{"compound": "Zr2Co", "space_group": "I4/mcm, No. 140", "method": "rVV10", "volume of the unit cell [Å³]": 224.5, "number of formula units Z": 4, "volume per atom [Å³]": 18.71}
{"compound": "Cd5Cu", "space_group": "P4/mmm, No. 123", "method": "optB88-vdW", "volume of the unit cell [Å³]": 123.5, "number of atoms in the cell": 6}